Computed values

AlGaN2(10-10)–Ni5Ga3 interface
functional: r2SCAN
interfacial energy per unit area (γ_int): 1.73 J m⁻²

Hf2Ni on Si(111)
functional: r2SCAN
interfacial energy per unit area (γ_int): -0.33 J m⁻²

ZrN on ZnO(000-1)
functional: r2SCAN
interfacial energy per unit area (γ_int): -1.97 J m⁻²

ZnTe(001)–Ni3Sb interface
functional: r2SCAN
interfacial energy per unit area (γ_int): 0.36 J m⁻²

GaN(0001)–Ta interface
functional: r2SCAN
interfacial energy per unit area (γ_int): -0.38 J m⁻²

4H-SiC(0001)–CaSi interface
functional: r2SCAN
interfacial energy per unit area (γ_int): 1.97 J m⁻²

AlGaN2(0001)–Ti3SiC2 interface
functional: r2SCAN
interfacial energy per unit area (γ_int): -1.27 J m⁻²

ZrZn2 on β-Ga2O3(-201)
functional: r2SCAN
interfacial energy per unit area (γ_int): -2.32 J m⁻²